compound  space group  case  theory  remark  surface energy [J m-2]
Zr2Co2In  P4/mbm  (111) surface  DFT (r2SCAN)  -  1.9
orthorhombic Mg₄Si₂O₇(OH)₂·H₂O  Imm2, #44  (310) face  r2SCAN+rVV10  perhaps lowered by a distortion  1.0
Ta5Nb2Co6  R-3m  (10-11) surface, 4.2 Å film  HSE03  doubtful: it includes the strain energy of another functional's geometry  2.3
Ti3GaC  Cmcm  (010) surface, ending in half a plane of Ga over 2 Ti  DFT (r2SCAN)  -  2.2
monoclinic Sc₅Co₂  C2/c, #15  (001) face, 15.8 Å film  r2SCAN+rVV10  doubtful: it includes the strain energy of another functional's geometry  1.6
A15 Mo₃Ge  Pm3̄n, #223  (310) face  DFT (r2SCAN)  -  2.7
tetragonal Sc₃Pd₂Zn  P4/mmm, #123  (110) face, 9.3 Å film  r2SCAN-L  doubtful: it includes the strain energy of another functional's geometry  1.3
Mg5CdS6  C2/m  (131) surface, ending in Mg5CdS6 over Mg5CdS6  DFT (r2SCAN)  -  0.5